First-principles data

* Sc3GaS in Pnma, #62: r2SCAN dNN(Sc–S) 2.48 angstrom, dNN(Sc–Ga) 2.88 angstrom
* 3R-calcium disilicide: r2SCAN Tc with μ* = 0.10 0.00 K, Tc with μ* = 0.16 0.00 K
* CdZnS2 in I-42d, (110) surface, ending in S over CdZn, from the bulk band edges: r2SCAN surface electron affinity χ 4.31 eV
* RuRhCo in Pmm2, #25: PBEsol atomic volume 12.5 Å^3/atom